Calculated properties

[SevenNet-l3i5 (machine-learned potential)] Pb₂CuO₂F₂ (No. 69): cell volume = 435.4 Å³, number of atoms in the cell = 28, volume per atom = 15.55 Å³
[PET-MAD-S 1.6 (machine-learned potential)] Ta₂WCN₂ (No. 6): cell volume = 68.24 Å³, number of atoms in the cell = 6
[GGA-PBE] perovskite YTiO3 (Pnma): cell volume = 233.5 Å³, number of formula units Z = 4
[r²SCAN] LiBa₃NbO₆ (No. 167): cell volume (hexagonal axes, 66 atoms) = 1062 Å³
[r²SCAN] ZnHgSe2 (P3m1): cell volume = 104.2 Å³, number of formula units Z = 1
[r2SCAN+rVV10] vacancy-ordered double perovskite potassium hexachloropalladate (No. 225): cell volume (Z = 4) = 891.4 Å³, volume per atom = 24.76 Å³
[MS1] hafnium dioxide (No. 31): cell volume = 66.30 Å³, number of formula units Z = 2
[SevenNet-0 (machine-learned potential)] PdCuBiSeS (No. 36): cell volume (20 atoms) = 429.3 Å³
[vdW-DF2] 1T-tin(IV) sulfide: cell volume = 77.87 Å³, number of atoms in the cell = 3, volume per atom = 25.96 Å³
[r2SCAN+rVV10] ThCr2Si2-type BaRh₂As₂ (No. 139): cell volume = 210.7 Å³, number of atoms in the cell = 10
[r²SCAN] Cu₂NiO₃ (No. 15): cell volume = 230.6 Å³, number of atoms in the cell = 24, volume per atom = 9.610 Å³
[r²SCAN] CaB₂C₆ (No. 63): cell volume = 411.1 Å³, number of atoms in the cell = 36, volume per atom = 11.42 Å³